{"formula": "ScAu₄Zn₆", "sg": "P6̄m2", "xc": "DFT (r2SCAN)", "interband part of Im ε(ω) at a photon energy of 3 eV": 9.6, "interband part of Im ε(ω) at a photon energy of 5 eV": 4.0}
{"formula": "DyCr₆Ge₆", "sg": "Amm2", "xc": "DFT (r2SCAN)", "number of 5d electrons per dysprosium atom in filled states": 2.3, "E_F-referenced center of mass of the occupied Dy 5d partial DOS [eV]": -3.25, "number of 3d electrons per chromium atom in filled states": 5.1, "E_F-referenced center of mass of the occupied Cr 3d partial DOS [eV]": -2.39, "number of 4s electrons per germanium atom in filled states": 1.4, "E_F-referenced center of mass of the occupied Ge 4s partial DOS [eV]": -9.08}
{"formula": "K₂TaAlO₆", "sg": "P4/mmm", "case": "P4/mmm configuration, 67% heteroatomic pairs", "xc": "TM", "electronic DOS in a window of about ±0.4 eV centered on the Fermi energy [states/eV per atom]": 0.639}
{"formula": "CuMg31Ti7NbN32", "sg": "P1", "xc": "r2SCANh", "formation energy from the elements [eV/atom]": -1.14}
{"formula": "1L MoSe₂ in contact with TiN(110)", "xc": "r2SCAN+rVV10", "unrelaxed work of adhesion [J/m^2]": 1.25, "interlayer distance [Å]": 2.48, "contact work function [eV]": 3.07, "vacuum-level shift ΔE_vac upon sheet adsorption [eV]": 1.17}
{"formula": "LaCoAl₁₁", "sg": "C2/m", "xc": "DFT (r2SCAN)", "volume per atom [Å^3/atom]": 16.8}
{"formula": "PbSc₂Te₄", "sg": "C2/m", "xc": "DFT (r2SCAN)", "volume per atom [Å^3/atom]": 33.0}
{"formula": "Ba2Au3Ga6", "sg": "P-62m", "xc": "DFT (r2SCAN)", "real part of the dielectric function at 633 nm": -5.8, "imaginary part of the dielectric function at 633 nm": 17}